Calculated properties

[HSE06 + spin-orbit coupling] Cu₃VTe₃Se (R3m, #160), p-type carriers: Seebeck coefficient at 300 K and a carrier concentration of 1e+18 cm⁻³ = 383 μV/K, Seebeck coefficient at 300 K and a carrier concentration of 1e+19 cm⁻³ = 194 μV/K, Seebeck coefficient at 300 K and a carrier concentration of 1e+20 cm⁻³ = 66 μV/K, Seebeck coefficient at 300 K and a carrier concentration of 1e+21 cm⁻³ = 43 μV/K